Formula	Symmetry	Theory	Remark	Result
MnZn$_3$Te$_4$	P-42m, #111	HSE06	-	net magnetic moment 0.00 μB/formula unit
Hf2VCr2N5	R3m	r2SCAN	doubtful: the cells may differ in a second way, such as a distortion that only some of them made, so their differences needn't come from the stated change; another spin order may be lower	total spin moment 2.03 μB per formula unit